{"compound": "Y2Fe3Si4", "space_group": "Cmcm", "method": "r²SCAN", "volume of the unit cell [Å³]": 581.0, "number of atoms in the cell": 36}
{"compound": "trigonal Ba2Cu2AlF11", "space_group": "P3_2, no. 145", "method": "r2SCAN+U", "cell volume [Å³]": 649.9, "number of atoms in the cell": 48}
{"compound": "LiSn4Se5", "space_group": "I4/m", "method": "r2SCAN+rVV10", "unit cell volume (20 atoms) [Å³]": 500.4}
{"compound": "monoclinic LuYO3", "space_group": "Cm, no. 8", "method": "r²SCAN", "conventional cell volume [Å³]": 267.4, "number of formula units Z": 4}
{"compound": "tetragonal Ta2PdSb3", "space_group": "P-4m2, no. 115", "method": "TPSS", "cell volume V [Å³]": 121.6, "number of formula units Z": 1, "volume per atom [Å³]": 20.26}
{"compound": "orthorhombic Mo2CuBe3", "space_group": "Cmcm, no. 63", "method": "r²SCAN", "unit cell volume (Z = 4) [Å³]": 261.8}
{"compound": "monoclinic Ag3IF2", "space_group": "C2/m, no. 12", "method": "r²SCAN", "volume of the unit cell (24 atoms) [Å³]": 514.8}
{"compound": "MgZnS2", "space_group": "Cm", "method": "HSE06", "unit cell volume [Å³]": 680.9, "number of atoms in the cell": 32}
{"compound": "rhombohedral caesium lead chloride", "space_group": "R3m, no. 160", "method": "PBEsol", "conventional cell volume (hexagonal axes, Z = 3) [Å³]": 530.3, "volume per atom [Å³]": 35.35}
{"compound": "monoclinic Fe4Pt3Cu2", "space_group": "C2/m, no. 12", "method": "PET-OMat-S (machine-learned potential)", "unit cell volume [Å³]": 240.0, "number of formula units Z": 2, "volume per atom [Å³]": 13.33}
{"compound": "orthorhombic Mn6Ga5Al", "space_group": "Cmmm, no. 65", "method": "PBEsol", "cell volume V [Å³]": 305.9, "number of formula units Z": 2}
{"compound": "tetragonal AgHg2GaTe4", "space_group": "I-42m, no. 121", "method": "HSE06", "volume of the conventional unit cell (Z = 2) [Å³]": 529.3}
{"compound": "hexagonal HfTiC2", "space_group": "P-6m2, no. 187", "method": "MACE-MPA-0 (machine-learned potential)", "remark": "doubtful: it relaxed to a cell whose proportions differ from the given one's by over 8%", "cell volume V [Å³]": 46.03, "number of formula units Z": 1, "volume per atom [Å³]": 11.51}
{"compound": "wurtzite gallium monoarsenide", "space_group": "P6_3mc, no. 186", "method": "r²SCAN", "unit cell volume [Å³]": 90.99, "number of atoms in the cell": 4}
{"compound": "tetragonal cadmium diarsenide", "space_group": "I4_122, no. 98", "method": "LDA", "unit cell volume [Å³]": 288.7, "number of atoms in the cell": 12, "volume per atom [Å³]": 24.06}
{"compound": "triclinic BaMg3Al2Si2O10F2", "space_group": "P-1, no. 2", "method": "r²SCAN", "volume of the unit cell (Z = 1) [Å³]": 244.0}
{"compound": "monoclinic HfPtHg", "space_group": "P2_1/m, no. 11", "method": "MACE-MPA-0 (machine-learned potential)", "cell volume (Z = 2) [Å³]": 116.0, "volume per atom [Å³]": 19.34}
{"compound": "BaNiO3", "space_group": "P63mc", "method": "r²SCAN", "remark": "doubtful", "cell volume V [Å³]": 133.3, "number of atoms in the cell": 10}
{"compound": "orthorhombic Sc4Se2S", "space_group": "Cmmm, no. 65", "method": "r²SCAN", "conventional cell volume [Å³]": 296.4, "number of formula units Z": 2}
{"compound": "monoclinic In9Al2GaAs12", "space_group": "Cm, no. 8", "method": "PBE+D3(BJ)", "remark": "doubtful: the cell isn't fully relaxed", "volume of the unit cell (Z = 2) [Å³]": 1309}
{"compound": "cubic Mn2CoIn", "space_group": "F-43m, no. 216", "method": "mBEEF", "remark": "not the ground state", "cell volume V [Å³]": 234.6, "number of atoms in the cell": 16}
{"compound": "monoclinic Y4AlGaN6", "space_group": "C2/m, no. 12", "method": "PBEsol", "unit cell volume [Å³]": 305.1, "number of formula units Z": 2, "volume per atom [Å³]": 12.71}
{"compound": "zinc blende cadmium(II) selenide", "method": "LDA", "volume of the conventional unit cell [Å³]": 218.9, "number of atoms in the cell": 8}
{"compound": "trigonal LiSr2TcH6", "space_group": "P-3m1, no. 164", "method": "r²SCAN", "unit cell volume (Z = 1) [Å³]": 120.2, "volume per atom [Å³]": 12.02}